DFT results

## FeCoSb$_4$ (P2/m)
DFT-PBEsol results
cell volume V: 116.8 Å³
number of formula units Z: 1

## HfFePb$_2$O$_6$ (Fm-3m)
SevenNet-0 (machine-learned potential) results
conventional cell volume (40 atoms): 531.0 Å³

## C15 YIr2 (Fd-3m)
r2SCANh results
volume of the unit cell: 425.5 Å³
number of atoms in the cell: 24

## Li$_2$Co$_3$VO$_8$ (R-3m)
r2SCAN+U results
unit cell volume (hexagonal axes, Z = 3): 385.1 Å³
volume per atom: 9.170 Å³

## LiBiS$_2$ (I4$_1$/amd)
r2SCAN+rVV10 results
unit-cell volume (Z = 8): 681.3 Å³

## ordered K$_{1.5}$Na$_{0.5}$SeO$_3$ (P-3)
r2SCAN+D3(BJ) results
unit cell volume: 199.6 Å³
number of atoms in the cell: 12

## ZnAl$_6$GeP$_8$ (Pmn2$_1$)
DFT-r2SCAN results
volume of the unit cell (Z = 2): 653.1 Å³
volume per atom: 20.41 Å³

## ScGa$_2$AlN$_4$ (Amm2)
WC results
volume of the conventional unit cell: 193.6 Å³
number of formula units Z: 2
volume per atom: 12.10 Å³

## LiLaNiSn (F-43m)
BEEF-vdW results
volume of the unit cell (Z = 4): 319.7 Å³

## TiFe$_3$PtNi (Amm2)
DFT-PBEsol results
remark: doubtful
unit cell volume: 146.5 Å³
number of atoms in the cell: 12
volume per atom: 12.20 Å³

## Ba$_4$Pt$_{11}$In (R-3m)
DFT-r2SCAN results
conventional cell volume (hexagonal axes): 1200 Å³
number of formula units Z: 3

## La$_3$GdW$_6$O$_{23}$F (P1)
DFT-r2SCAN results
unit cell volume (Z = 1): 499.8 Å³

## H-LaBO3 (P21/m)
MACE-MPA-0 (machine-learned potential) results
unit cell volume (Z = 2): 132.7 Å³

## rock-salt ZrC (Fm-3m)
DFT-r2SCAN results
volume of the conventional unit cell (8 atoms): 104.6 Å³

## AgAs$_3$ (I-42d)
r2SCAN+rVV10 results
unit cell volume (Z = 4): 386.1 Å³
volume per atom: 24.13 Å³

## HfIrSi (P-62m)
DFT (LDA) results
unit cell volume: 137.0 Å³
number of atoms in the cell: 9
volume per atom: 15.23 Å³